Simulation summary

HgCd2S2Se (I-4m2) | r2SCAN meta-GGA | conventional cell volume (12 atoms): 321.7 Å³
CuAgBr$_{2}$ (R3m, #160) | DFT (PBEsol) | volume of the conventional unit cell (hexagonal axes, 12 atoms): 300.9 Å³
Cu5Be3Zn2 (P4/mmm) | r2SCAN meta-GGA | volume of the conventional unit cell: 107.0 Å³ | number of formula units Z: 1
wurtzite LiI | DFT (PBEsol) | volume of the conventional unit cell (Z = 2): 127.1 Å³ | volume per atom: 31.78 Å³
HfSnSi$_{2}$O$_{8}$ (Cmm2, #35) | SevenNet-l3i5 (machine-learned potential) | unit cell volume: 245.7 Å³ | number of formula units Z: 2
VNi$_{6}$Al (Fm$\bar{3}$m, #225) | r2SCAN+rVV10 | volume of the conventional unit cell (32 atoms): 344.0 Å³
RbTlAg$_{2}$Te$_{2}$ (P$\bar{3}$m1, #164) | DFT (PBEsol) | cell volume V: 184.4 Å³ | number of atoms in the cell: 6 | volume per atom: 30.74 Å³
Na2CoNiO4 (C2/m) | DFT (PBEsol) | unit cell volume: 152.2 Å³ | number of formula units Z: 2
calcite-type InBO$_{3}$ (R$\bar{3}$c, #167) | MACE-MPA-0 (machine-learned potential) | unit cell volume (hexagonal axes): 326.6 Å³ | number of atoms in the cell: 30
SiGeO4 (C2221) | DFT (PBEsol) | cell volume V: 351.4 Å³ | number of atoms in the cell: 24 | volume per atom: 14.64 Å³
Cu$_{2}$HgSiTeS$_{3}$ (Cm, #8) | r2SCAN meta-GGA | unit cell volume: 340.5 Å³ | number of atoms in the cell: 16
Sc$_{2}$InAlN$_{4}$ (C2/m, #12) | PET-OMat-S (machine-learned potential) | volume of the unit cell: 178.4 Å³ | number of formula units Z: 2
Ti2WMoAl12 (P4/mmm) | PET-OMat-S (machine-learned potential) | volume of the conventional unit cell: 246.6 Å³ | number of formula units Z: 1
NaB$_{3}$O$_{5}$ (P2$_{1}$/c, #14) | DFT (PBE) | volume of the conventional unit cell: 1254 Å³ | number of formula units Z: 12
TmCoC (P4$_{2}$/mmc, #131) | r2SCAN meta-GGA | volume of the unit cell (6 atoms): 87.30 Å³
AgF$_{3}$ (R$\bar{3}$c, #167) | r2SCAN meta-GGA (remark: doubtful) | unit-cell volume (hexagonal axes, 24 atoms): 398.9 Å³
Li$_{26}$MgBi$_{9}$ (P6$_{3}$/mcm, #193) | r2SCAN+rVV10 | cell volume V: 1514 Å³ | number of atoms in the cell: 72
Mn2FeGeO6 (Pna21) | r2SCAN+U | conventional cell volume: 434.0 Å³ | number of atoms in the cell: 40 | volume per atom: 10.85 Å³
Pb$_{3}$O$_{2}$F$_{2}$ (Immm, #71) | r2SCAN+rVV10 | conventional cell volume: 260.8 Å³ | number of formula units Z: 2
TaTiC (P31m, #157) | r2SCAN+SOC | unit-cell volume: 120.4 Å³ | number of atoms in the cell: 9 | volume per atom: 13.37 Å³
SrCa2PSI (P3m1) | r2SCANh | conventional cell volume (Z = 1): 176.5 Å³ | volume per atom: 29.42 Å³
CaPt$_{2}$ZnSi (P4/nmm, #129) | AM05 | conventional cell volume: 175.3 Å³ | number of formula units Z: 2 | volume per atom: 17.53 Å³
Pd7Al3 (C2/m) | r2SCAN meta-GGA | unit cell volume: 288.4 Å³ | number of formula units Z: 2
Co$_{2}$MoAl (Fm$\bar{3}$m, #225) | r2SCAN meta-GGA | volume of the unit cell: 201.3 Å³ | number of formula units Z: 4
Ta$_{2}$MoIn (Fm$\bar{3}$m, #225) | PET-OMat-S (machine-learned potential) | unit cell volume (16 atoms): 291.5 Å³
MgTiRhAl (F$\bar{4}$3m, #216) | PET-OMAD-S+D3(BJ) (machine-learned potential) | volume of the conventional unit cell: 231.3 Å³ | number of formula units Z: 4
Y$_{3}$Sc$_{2}$Al$_{3}$O$_{12}$ (Ia$\bar{3}$d, #230) | rev-vdW-DF2 | cell volume V (160 atoms): 1886 Å³
Sr6AlSb2 (P-62m) | DFT (PBEsol) | unit-cell volume: 326.8 Å³ | number of atoms in the cell: 9
Ag$_{2}$SbAlSe$_{4}$ (I$\bar{4}$, #82) | HSE06 hybrid DFT | volume of the unit cell (16 atoms): 447.7 Å³ | volume per atom: 27.98 Å³
AgCuCoSn (F-43m) | MACE-MPA-0 (machine-learned potential) | volume of the conventional unit cell (16 atoms): 245.8 Å³
SrAlPt2Sn (I-4m2) | DFT (PBEsol) | cell volume V: 212.0 Å³ | number of formula units Z: 2
Ti$_{2}$Fe$_{3}$Sb$_{2}$ (R3m, #160) | r2SCAN meta-GGA | unit cell volume (hexagonal axes, Z = 3): 320.2 Å³ | volume per atom: 15.25 Å³